{"formula": "Hf2FeNiBi2", "sg": "I-42d", "xc": "r²SCAN", "shortest Hf–Fe distance [angstrom]": 2.65, "shortest Fe–Bi distance [angstrom]": 2.67, "shortest Ni–Bi distance [angstrom]": 2.68}
{"formula": "ordered Mg₀.₅Zn₀.₅Br₂", "sg": "P2₁/c, monoclinic", "xc": "HSE06", "calculated band gap [eV]": 4.76}
{"formula": "KSeSiTe₂Tl", "sg": "C2/m, monoclinic", "xc": "r²SCAN+rVV10", "E_hull [meV atom⁻¹]": 40, "energy of cohesion [eV per atom]": 3.24, "density ρ [g/cc]": 4.95, "ΔEf with SOC [eV per atom]": -0.577}
{"formula": "As₂CeMgNi₂", "sg": "P3̄m1, trigonal", "xc": "r²SCAN", "mean Bader charge on cerium atoms [e]": 1.52, "mean Bader charge on magnesium atoms [e]": 1.63, "mean Bader charge on nickel atoms [e]": -0.41, "mean Bader charge on arsenic atoms [e]": -1.17}
{"formula": "CuLi₂O₂", "sg": "Immm, orthorhombic", "case": "(1 0 1) surface, a half layer of Cu termination above Li", "xc": "r²SCAN", "onset of empty surface states below the bulk CB edge [eV]": 0.52, "mean tensile surface stress (τ11 + τ22)/2 [N/m]": 1.3}
{"formula": "orthorhombic BH₄Li", "xc": "PET-MAD (a learned potential that was trained on r²SCAN), at its own relaxed structure and not DFT's", "volume per atom [Å^3/atom]": 8.7}
{"formula": "Mn₂PtZr₆", "sg": "Immm, orthorhombic", "xc": "r²SCAN+SOC", "spin magnetization μ₀M [T]": 0.15}
{"formula": "PdCu₃/InAlP₂(001) Schottky contact", "xc": "r²SCAN", "interfacial energy σ [J/m2]": 0.58}